At the r2SCAN+rVV10 level, Cs2PdBr2Cl2 (Cmmm, no. 65) shows an energy above hull of 15 meV/atom, a cohesive energy of 3.18 eV/atom and a density of 3.78 g/cm³. At the DFT (r2SCAN) level, CaBi2O6 (P-31m) (at 300 K) shows a median speed (heat carriers along the best direction) of 2.1 km/s and a median lifetime (heat carriers along the best direction) of 14 ps. According to r2SCAN+rVV10 with HSE06 band edges, Ti8C5(01-12) [R-3m] on YInO3(10-10) [P63cm] (remark: this method failed a lab check: a barrier's change between two metals on one substrate) has an electron barrier of 0.05 eV and a hole barrier of 3.53 eV. According to r2SCAN+rVV10, Cu2HgSiTe3Se (Cm, no. 8) has an energy above hull of 23 meV/atom, a cohesive energy of 3.18 eV/atom, a density of 6.49 g/cm³ and a formation energy with spin-orbit coupling of -0.170 eV/atom. At the DFT (r2SCAN) level, ScUS3 (Cmcm, no. 63) (at 300 K) shows a lattice thermal conductivity of 4.3 W/(m K), an isotopically pure lattice thermal conductivity of 4.4 W/(m K), a lattice thermal conductivity in 100 nm grains of 2.9 W/(m K), a lattice thermal diffusivity of 2.4 mm²/s, an isochoric heat capacity of 1.79 MJ/(m³ K) and a heat capacity weighted anharmonic linewidth percent of frequency of 1.3. At the DFT (r2SCAN) level, V3Mn4Co (P4/mmm) shows an absorption of a small sphere in water (400 to 700 nm) of 9.0 μm²/μm³ and an absorption of a small sphere in water (700 to 1350 nm) of 5.4 μm²/μm³. At the DFT (r2SCAN) level, the (102) facet of CoPd3 (P4/mmm, no. 123) (outermost layer Pd, subsurface CoPd) shows a moment within spheres of topmost atoms (Pd) of 0.29 μB and a moment within spheres of topmost atoms (Co) of 2.30 μB. At the hybrid DFT (HSE06) level, riotintoite (Al(SO4)(OH)·3H2O) shows a calculated band gap of 7.65 eV. According to DFT (r2SCAN), Li2GdTmF8 (I-4, no. 82) has a hole mass (in the ab plane) of 22 m_e and a hole mass (along c) of 20 m_e. According to DFT-LDA, CBrN (Pmmn, no. 59) (at 2 GPa) has a lowest optical phonon at the zone centre (negative if imaginary) of 88.63 cm⁻¹. At the r2SCAN+rVV10 level, C7H7N3O (P21/c, no. 14) shows an energy above hull of 264 meV/atom, a cohesive energy of 4.94 eV/atom and a density of 1.54 g/cm³. At the DFT (r2SCAN) level, Ru2Be2Ga (P4/mbm) shows a magnetic moment of 0.00 μB/atom.